crystal & symmetry & theory & resistivity at 300 K of a square wire 8 nm wide [μΩ cm] \\
\hline
Li2MgIrSi & R3m & DFT (PBEsol) & 19.5 \\
tetragonal ThSbTe & P4/nmm, no. 129 & DFT (PBEsol) & 33.4 \\
YScS2 & R-3m & DFT (PBEsol) & 35.7 \\
CaCu & Cmcm & DFT (PBEsol) & 12.3 \\